{"formula": "La₃SbS₂", "sg": "Immm, #71", "xc": "r²SCAN+rVV10", "mean Bader effective charge QB of La [e]": 1.58, "mean Bader effective charge QB of Sb [e]": -1.69, "mean Bader effective charge QB of S [e]": -1.53}
{"formula": "calcium gallium germanide (CaGaGe)", "sg": "P6₃/mmc, #194", "xc": "r²SCAN+rVV10", "bulk modulus B [GPa]": 56}
{"formula": "MgAg₂GeSe₄", "sg": "I-4, #82", "case": "(100) face, 14.8-Å-thick slab", "xc": "TASK", "surface EA [eV]": 4.82}
{"formula": "zinc-blende ZnSe", "sg": "F-43m, #216", "case": "chlorine substituting for selenium paired with a selenium vacancy defect", "xc": "r²SCAN", "remark": "the host may rearrange around Cl_Se–v_Se(+1)", "metastable (+2/+1) CTL above the VBM [eV]": 0.11}
{"formula": "intermetallic NbPd₆Al", "sg": "P4/mmm, #123", "case": "(001) face", "xc": "r²SCAN", "surface energy σ [J/m2]": 1.43}
{"formula": "Zr2NiN", "sg": "Cmcm", "xc": "r²SCAN", "formation energy per atom [eV per atom]": -1.15}
{"formula": "a-H₂₂Si₇₈ (2.140 g/cm3)", "xc": "r²SCAN+rVV10", "remark": "a learned potential made the glass", "constant-volume specific heat (harmonic approximation, 100 K) [kJ/(kg K)]": 0.308, "constant-volume specific heat (harmonic approximation, 150 K) [kJ/(kg K)]": 0.479, "constant-volume specific heat (harmonic approximation, 200 K) [kJ/(kg K)]": 0.618, "constant-volume specific heat (harmonic approximation, 250 K) [kJ/(kg K)]": 0.721, "constant-volume specific heat (harmonic approximation, 300 K) [kJ/(kg K)]": 0.795, "constant-volume specific heat (harmonic approximation, 400 K) [kJ/(kg K)]": 0.888}
{"formula": "potassium vanadium selenide (KVSe₂)", "sg": "P6₃/mmc, #194", "case": "(11-20) face, 3.5-Å-thick slab", "xc": "HSE12", "remark": "doubtful: the cells may differ in a second way, such as a distortion that only some of them made, so their differences needn't come from the stated change", "computed E_gap [eV]": 1.97}